r²SCAN gives tetragonal LaZrIn2 (space group P4/mmm, no. 123) a real relative permittivity (n² − k²) at 633 nm of -0.80 and an imaginary dielectric function ε2(633 nm) of 22. r2SCAN+U gives monoclinic MgFeO(PO4) (space group Cc, no. 9) a Néel temperature of 120 K, a magnetic transition temperature from mean-field theory (MFT) of 500 K, a Curie–Weiss temperature of -520 K, a bandwidth of spin-wave excitations of 51 meV, a spin-wave velocity along the fastest direction of 26 km s⁻¹ and a smallest spin wave velocity of 3.2 km s⁻¹. r2SCAN+rVV10 with HSE06 band edges predicts that R-3m GaGeTe(0001) on F-43m InP(111)A, fit 2 has a valence band offset ΔEv (positive if lower in InP) of -0.263 eV and a conduction band offset ΔEc (positive if lower in InP) of -0.841 eV. r²SCAN predicts that rhombohedral La3PdPt2 (space group R-3c, no. 167) has a partial DOS of La 5d states at EF per eV and La atom of 0.77, a partial DOS of La 4f states at EF per eV and La atom of 0.071, a partial DOS of Pd 4d states at EF per eV and Pd atom of 0.076 and a partial DOS of Pt 5d states at EF per eV and Pt atom of 0.074. r2SCAN+rVV10 gives LuOI (space group P4/nmm) a one-dimensional rms displacement of Lu atoms at 0 K of 0.031 angstrom, a one-dimensional rms displacement of O atoms at 0 K of 0.052 angstrom and a one-dimensional rms displacement of I atoms at 0 K of 0.043 angstrom. r²SCAN gives YPd7Bi2 (space group I4/mmm) a 6p orbital population per Bi atom (occupied states) of 3.1 and a mean energy of the filled bismuth 6p states measured from the Fermi level of -3.72 eV. r2SCAN+SOC predicts that orthorhombic Ta4Ga3Al (space group Pmm2, no. 25) (+1% axial strain in the [001] direction) has an electronic DOS in a window of about ±0.2 eV centered on the Fermi energy of 0.211 states/eV per atom. r²SCAN predicts that the (100) surface of BaCdSn3 (space group I4mm) has a r2SCAN energy change on adsorption of H2O without dissociation of -0.64 eV. HISS gives the (10-10) face of hexagonal Zr3PdAu2Zn3 (space group P-62m, no. 189) (thickness t = 6.4 Å) a work function Φ of 4.21 eV. r²SCAN gives hexagonal Cr2Rh3Ir3 (space group P-6m2, no. 187) an average atomic basin volume of chromium from Bader analysis of 9.1 Å^3, an average atomic basin volume of rhodium from Bader analysis of 14.2 Å^3 and an average atomic basin volume of iridium from Bader analysis of 16.0 Å^3. r2SCAN+rVV10 with HSE06 band edges gives a Mg substitutional on W in 2H-tungsten disulfide (space group P63/mmc, no. 194) (remark: further charges may be stable) a zero-phonon line for hole capture in charge state -2 of 0.93 eV, a reorganisation energy λ for hole capture by a centre of charge -2 of 0.04 eV, a PL peak position for radiative hole capture by the -2 charge state of 0.89 eV and an emission bandwidth at room temperature for hole capture by a center of charge -2 of 0.11 eV. MACE-MPA-0 (machine-learned potential) gives trigonal InGa5As6 (space group P31m, no. 157) (+3% axial strain in the [11-20] direction) (remark: without LO-TO splitting) an ω_max(Γ) of 242 cm⁻¹.